Calculated properties

Formula & Space group & Functional & Remark & Result \\
\hline
calcium zinc oxide (Ca₂Zn₅O₇) & R3m & DFT-PBE & - & unit-cell volume (hexagonal axes, 42 atoms) 582.1 Å³ \\
Tl₂SeO₄ & Pnma & DFT-r2SCAN & - & unit-cell volume 529.5 Å³; number of formula units Z 4 \\
ordered Hf₀.₅Ti₀.₅N & Pmmn & PET-MAD-S 1.6 (machine-learned potential) & - & unit-cell volume (8 atoms) 85.47 Å³; volume per atom 10.68 Å³ \\
MgYScCo₂ intermetallic & I4̄m2 & DFT-HSE06 & - & unit-cell volume 182.6 Å³; number of atoms in the cell 10 \\
monoclinic NaMnO₂ & - & PBE0 & - & unit-cell volume 86.40 Å³; number of atoms in the cell 8 \\
Cs₂AgInBr₃Cl₃ & Cmcm & DFT-r2SCAN & - & unit-cell volume (Z = 4) 1274 Å³; volume per atom 31.86 Å³ \\
β-UO₃ & P2₁ & MS2 & - & unit-cell volume (40 atoms) 608.8 Å³; volume per atom 15.22 Å³ \\
lanthanum indium gallium oxide (La₂InGaO₆) & P2₁/c & DFT-HSE06 & - & unit-cell volume 258.4 Å³; number of atoms in the cell 20 \\
SbTeI & P3m1 & r2SCAN+rVV10 & - & unit-cell volume (Z = 1) 109.1 Å³ \\
SiSn & P3m1 & DFT-PBEsol & - & unit-cell volume 214.9 Å³; number of formula units Z 4; volume per atom 26.87 Å³ \\
Ir₂PtNi intermetallic & P3m1 & PET-OMat-S (machine-learned potential) & - & unit-cell volume (Z = 1) 56.25 Å³; volume per atom 14.06 Å³ \\
cesium potassium silver antimonide (Cs₃K₂AgSb₂) & R3̄m & DFT-PBEsol & - & unit-cell volume (hexagonal axes, 24 atoms) 961.2 Å³ \\
CH₄ & I4̄3m & rev-vdW-DF2 & doubtful: two programs disagree under rev-vdW-DF2 & unit-cell volume 92.19 Å³; number of formula units Z 2 \\
Mg₅RhPb intermetallic & P4/mmm & DFT-r2SCAN & - & unit-cell volume (Z = 1) 147.8 Å³ \\
titanium gallium aluminum oxide (Ti₄GaAlO₂) & P6̄m2 & DFT-r2SCAN & - & unit-cell volume (8 atoms) 102.0 Å³ \\
Sc₂MnFeIr₂Al₂ & P4̄m2 & PET-OMat-S (machine-learned potential) & - & unit-cell volume (Z = 1) 120.0 Å³ \\
cesium lithium magnesium sulfide (CsLiMgS₂) & I4̄m2 & DFT-r2SCAN & - & unit-cell volume 248.5 Å³; number of formula units Z 2; volume per atom 24.85 Å³ \\
Ta₃WMo₂ intermetallic & P4/mmm & WC & - & unit-cell volume (6 atoms) 99.03 Å³; volume per atom 16.51 Å³ \\
farringtonite Mg₃(PO₄)₂ & P2₁/c & revTPSS & - & unit-cell volume (Z = 2) 322.9 Å³; volume per atom 12.42 Å³ \\
cobalt oxide (CoO₂) & Pnnm & r2SCAN+U & - & unit-cell volume 50.10 Å³; number of formula units Z 2 \\
beta2-Na₂UF₆ & - & DFT-HSE06 & - & unit-cell volume (9 atoms) 116.3 Å³ \\
magnesium cadmium mercury oxide (Mg₂CdHg₃O₆) & P3m1 & PET-OMat-S (machine-learned potential) & - & unit-cell volume (Z = 1) 155.6 Å³ \\
sodium potassium manganese fluoride (NaKMnF₄) & I4mm & PBEsol+U & - & unit-cell volume 216.9 Å³; number of formula units Z 2; volume per atom 15.50 Å³ \\
indium aluminum nitride (In₃AlN₄) & Cm & r2SCAN+rVV10 & - & unit-cell volume 225.1 Å³; number of formula units Z 2 \\